According to r²SCAN+rVV10, Rb2PbTh2Te6 [No. 12] (absolute temperature 300 K) has a frequency below which heat is carried (50%) of 24 cm-1 and a frequency below which heat is carried (90%) of 58 cm-1.
According to r²SCAN+U, RaCoOsO6 [P312] has an electron mass (in the ab plane) of 4.5 m_e and an electron mass (along c) of 6.9 m_e.
According to r²SCAN+rVV10 and r²SCAN, In5As3Se3 [No. 25] has an elastic constant (C44) of 19.7 GPa, an elastic constant (C55) of 27.0 GPa and an elastic constant (C66) of 6.3 GPa.
At the r2SCAN level, ZrPtAl [No. 62] shows a unscreened plasma energy of free electrons of 3.56 eV, a least unscreened plasma energy over polarisations of 2.75 eV, a lowest plasmon of 16.54 eV, a plasmonic quality −ε1/ε2 at 633 nm of 0.02, a sunlight absorbed by an opaque piece of 43 % and a daylight through a 10 nm film of 29 %.
According to r2SCAN, Sm2H4S [R-3m] has an electron mass (in the ab plane) of 0.57 m_e and an electron mass (along c) of 0.43 m_e.
According to optB88-vdW, BiSbO4 [No. 88] has a mean electron mass of 0.74 m_e.
At the HSE06 level, a random solid solution of (SbxBi1−x)2Se3 (x = 0.125) [No. 62] shows a calculated band gap with spin-orbit coupling of 1.05 eV, a calculated gap bowing of 0.24 eV and a bowing with spin-orbit coupling of 0.40 eV.
According to r2SCAN, Co2NiAlC [No. 123] has an energy of formation of -0.11 eV/atom.
At the r2SCAN level, the (10-10) surface of MgZn2O3 [P-3m1] (10.4 Å film) shows a surface energy of 2.61 J/m2.
According to r2SCAN, RuTeSe [No. 198] has a volume of 20.0 Å³/atom.
According to r2SCAN, YNiP [No. 194] has a states at the Fermi level per eV per atom of its element (Y 4d) of 0.86, a states at the Fermi level per eV per atom of its element (Ni 3d) of 0.33 and a states at the Fermi level per eV per atom of its element (P 3p) of 0.17.
According to r²SCAN+rVV10, orthorhombic CoB(001) on hexagonal perovskite Ba5Nb4O15(0001) (remark: this method failed a lab check: work of separation) has a work of separation of 1.39 J/m².
According to r2SCAN, Ca3HfSi2O9 [No. 14] has an electron mass (at 8° from [101]) of 0.61 m_e, an electron mass (along b) of 0.71 m_e and an electron mass (at 27° from a) of 0.74 m_e.
According to HSE06, Pd3PtTe8 [No. 12] has a calculated layer band gap of 0.46 eV.
According to HSE06, the O 1s core level of Zn2Ti3O8 [P4332] has a binding energy from the valence band top of 526.37 eV.
At the HSE06 level, Cr3Nb5Se20 [Pm] shows a calculated band gap of 0.00 eV.
According to r²SCAN+rVV10, a-Se58Si34Ge8 (remark: a learned potential made the glass; this method failed its lab check; its conductivities tend to be low) has a Allen-Feldman thermal conductivity at 300 K of 0.173 W/(m K) and a thermal diffusivity at 300 K of 0.135 mm²/s.
At the r2SCAN level, Zr5Mn4Fe [No. 123] shows a site moments (Fe) of 1.78 μB.
At the r²SCAN+rVV10 level, LiTlSn2Br6 [No. 146] shows a mean electron mass of 0.73 m_e.
According to r²SCAN+rVV10, C24H16Cd2N14O6 [No. 2] has an energy above hull of 384 meV/atom, a cohesive energy of 5.00 eV/atom and a density of 2.09 g/cm³.
According to r²SCAN+rVV10, RbGaSnTe3 [No. 63] has a states at the Fermi level of 0.057 per eV per atom.
According to r²SCAN+rVV10 shifted to the HSE06 gap, Rb2PaCl6 [No. 164] has a refractive index at 589 nm (across c) of 1.71 and a refractive index at 589 nm (along c) of 1.69.
According to r2SCAN, YCo2Ga2B [No. 123] has a states at the Fermi level per eV per atom of its element (Y 4d) of 0.56, a states at the Fermi level per eV per atom of its element (Co 3d) of 0.49, a states at the Fermi level per eV per atom of its element (Ga 4s) of 0.017, a states at the Fermi level per eV per atom of its element (Ga 4p) of 0.21 and a states at the Fermi level per eV per atom of its element (B 2p) of 0.11.
According to LDA, Zr2Pd2LiAg [Amm2] has a calculated band gap of 0.00 eV.
According to r²SCAN+rVV10, LiAt [No. 194] has a net moment of 0.00 μB/atom.
According to r2SCAN, a (100)-oriented surface of CaNbF6 [No. 12] (F-terminated, with CaNbF4 beneath) has a surface energy of 0.26 J/m2.
At the HSE06+D3(BJ) level, ordered GeS0.8Se1.2 [No. 12] shows a calculated band gap of 0.62 eV.
According to vdW-DF3-opt1, HfZr3Pd2 [P4mm] has an energy of formation of -0.52 eV/atom.
According to r²SCAN with spin–orbit coupling, hole-type charge carriers in Pd2GeO6 [No. 12] has a highest power factor over relaxation time (300 K) of 13 ×10¹⁰ W/(m K² s), a highest power factor over relaxation time (600 K) of 25 ×10¹⁰ W/(m K² s) and a highest power factor over relaxation time (900 K) of 28 ×10¹⁰ W/(m K² s).
At the r²SCAN+U+rVV10 level, InCrCl6 [No. 5] (absolute temperature 600 K) shows a lattice thermal conductivity (a) of 2.1 W/(m K), a lattice thermal conductivity (b) of 2.0 W/(m K) and a lattice thermal conductivity (c) of 0.67 W/(m K).
According to r²SCAN shifted to the HSE06 gap, Cu2(HF)2(HF2)F2 [No. 15] has a refractive index at 589 nm (along b) of 0.95, a refractive index at 589 nm (at 8° from a) of 1.27 and a refractive index at 589 nm (nearly perpendicular to the ab plane) of 1.45.
At the PBEsol level, RbNaTeCl6 [No. 149] (under uniaxial strain of -1.2% in the [1-100] direction) shows an energy relative to the unstrained cell of 0.128 meV/atom and a uniaxial stress, positive in tension of -0.100 GPa.